{"compound": "tetragonal Pt3Ir5", "space_group": "P4/mmm, #123", "system": "at 7.5 GPa", "method": "r2SCAN", "lowest zone-center optical phonon frequency (negative if imaginary) [1/cm]": 52.57}